{"compound": "Sn4ZrS2Se8", "space_group": "P3m1, no. 156", "system": "neutral Se antisite on the Sn site (site 1 of 4), 45-atom simulation cell", "method": "HSE06+D3(BJ)", "calculated largest energy gap near the Fermi level [eV]": 1.015, "calculated occupied-unoccupied gap [eV]": 1.015}
{"compound": "RhSrNaF6", "space_group": "P312, no. 149", "method": "HSE06", "calculated largest energy gap near the Fermi level [eV]": 4.686, "calculated occupied-unoccupied gap [eV]": 4.686}
{"compound": "Hg2SnSiP4", "space_group": "I-4", "system": "As substituting for P, 1 in 16", "method": "r2SCAN", "calculated largest energy gap near the Fermi level [eV]": 0.710, "calculated occupied-unoccupied gap [eV]": 0.710}
{"compound": "Ga4CaO7", "space_group": "C2/c, no. 15", "system": "substitutional Be impurity at the Ga site (site 2 of 2), on 1 of 8 sublattice sites", "method": "WC", "calculated largest energy gap near the Fermi level [eV]": 2.882, "calculated occupied-unoccupied gap [eV]": 0.000}